Crystal & Space group & Theory & Interlayer sliding barrier [meV/Å²] & Energy barrier for interlayer sliding at the more resistant gap if two exist [meV/Å²] \\
\hline
GeSi2As3 & No. 12 & optB86b-vdW & 2.57 & 2.57 \\
orthorhombic tantalum nickel selenide & - & r2SCAN+rVV10 & 2.96 & 2.96 \\